With r2SCAN+rVV10, we obtain for SrCe3S6 [P21/m] a net magnetic moment of 2.0 μB/formula unit.

Calculations on CsCuMnS₂ [I4̄m2, #119] with PBE yield a net magnetic moment of 0.00 μB/formula unit.

Calculations on hexagonal lanthanum(III) oxide with r2SCAN+rVV10 yield a net magnetic moment of 0.00 μB/formula unit.

With r2SCAN, we obtain for N₃PSi [Cc, #9] a net magnetic moment of 0.00 μB/formula unit.

With r2SCAN+U, we obtain for Mn₂O₆Pb [P3̄1m, #162] a net magnetic moment of 0.00 μB/formula unit.

With r2SCAN, we obtain for BaNi₃P₈ [Cmcm, #63] a net magnetic moment of 0.00 μB/formula unit.

With PBE, we obtain for rubidium auride [Fm3̄m, #225] a net magnetic moment of 0.00 μB/formula unit.

Calculations on Li₂NNi [P4/mmm, #123] with r2SCAN yield a net magnetic moment of 0.00 μB/formula unit.

Calculations on Ba₄CF₂₂N₂Ti₄ [P1̄, #2] with r2SCANh yield a net magnetic moment of 0.00 μB/formula unit.

Calculations on GaPuRh [P6̄2m, #189] with BLYP+SOC (remark: not the ground state) yield a net magnetic moment of 4.49 μB/formula unit.

Calculations on Tl2Fe2O3 [P21/c] with r2SCAN yield a net magnetic moment of 0.00 μB/formula unit.

With r2SCAN+rVV10, we obtain for AsBi₂ [Imma, #74] a net magnetic moment of 0.00 μB/formula unit.